- hexagonal Ti(10-11) on an orthorhombic V$_{2}$MoO$_{8}$(010) substrate: r2SCAN+rVV10 with HSE06 band edges (remark: this method failed a lab check: a barrier's change between two metals on one substrate) electron barrier -0.119 eV, hole barrier 2.07 eV
- Pm-3m ThTe(110) on P-4m2 CdZnTe2(100) [zincblende (110)]: r2SCAN+rVV10 with HSE06 band edges (remark: this method failed a lab check: a barrier's change between two metals on one substrate) electron barrier 0.580 eV, hole barrier 0.949 eV
- 4H-SiC covered by Al$_{0.8}$Sr$_{0.2}$O$_{1.4}$: r2SCAN with hybrid band edges (remark: a learned potential made the glass; this method failed a lab check: barrier for electrons) electron barrier 0.903 eV
- face-centered cubic Au(110) on a rhombohedral RbLuS$_{2}$(10-14) substrate, coincidence cell 2: r2SCAN+rVV10 with HSE06 band edges (remark: this method failed a lab check: a barrier's change between two metals on one substrate) electron barrier 1.17 eV, hole barrier 2.07 eV